1. OsRu2Re3B9 (P3m1, trigonal): Meep, on r²SCAN WGP extinction ratio at 248 nm 40.3 dB, optical transmission through the wire-grid polarizer (WGP) at 248 nm 40 %
2. Ga2SrBa4Li2P4H2S2 (Pm, monoclinic): Meep, on r²SCAN with the gap of HSE06 WGP extinction ratio at 248 nm 40.2 dB, optical transmission through the wire-grid polarizer (WGP) at 248 nm 43 %